[r2SCAN meta-GGA] Zn₈Mg₁₉N₁₈ (R3m): net magnetization = 0.00 Bohr magnetons per atom